DFT results

With r2SCAN with HSE06 band edges, we obtain for the point defect Co_Cu in CaCu2S2 [#164] (remark: further charges may be stable) a no-phonon line energy for electron trapping by the defect in charge state +1 of 1.62 eV, a lattice relaxation energy for electron capture by the +1 charge state of 0.21 eV, a mean energy of the phonons coupled to electron capture by a center of charge +1 of 31 meV, a S (Huang–Rhys, lower bound) for e⁻ capture at q = +1 of 6.7, a classical ΔE_b for nonradiative electron capture at charge +1 of 2.35 eV and a luminescence band maximum for radiative capture of an electron by the defect with charge +1 of 1.41 eV.
Calculations on rhombohedral aluminum carbide [#166] (temperature: 300, grain: 1) with DFT (r2SCAN) yield a phonon thermal conductivity along the c axis at room temperature from r2SCAN Boltzmann transport calculations of 28.26 W/mK.
Calculations on AgRhTe4 [#10] with r2SCAN+rVV10 yield an interband ε_2 averaged over 800–2500 nm of 30.
With MS2, we obtain for CaTiSiO5 [C2/c] a lattice parameter along the a axis of 6.578 Å, a b of 8.695 Å, a unit-cell parameter c of 7.044 Å and a crystallographic angle β of 113.88 °.
With HISS, we obtain for crystalline borazine (BNH2) (under an applied pressure of 1 GPa) a m_e* of 1.39 m₀.
With PBEsol+DMFT at 600 K with a fixed double counting, we obtain for CoPtSi [#62] (double counting: fixed, kelvin: 600) a magnetic-ion PDOS normalized to the total DOS at the poorer DMFT gap edge (0 when the gap is absent or determined by a wide band) of 0.00 %.
With r2SCAN+rVV10 and r2SCAN, we obtain for AgMgInSe3 [#8] (remark: signs depend on the cell's orientation) a piezoelectric coefficient d11 of 6.2 pC/N, a piezoelectric coefficient d12 of -2.4 pC/N, a piezoelectric coefficient d13 of -4.0 pC/N, a piezoelectric coefficient d15 of -3.9 pC/N, a piezoelectric coefficient d24 of 5.9 pC/N and a piezoelectric coefficient d26 of -6.4 pC/N.
With DFT (r2SCAN), we obtain for Ca2Ag4InAl3 [#115] a hyperbolic bandwidth of 0.00 eV and an interband ε_2 averaged over 800–2500 nm of 33.